| Formula | Space group | Method | Calculated band gap [eV] |
|---|---|---|---|
| Al2NaKTe2Se2 | C2/c | HSE06 hybrid DFT | 2.89 |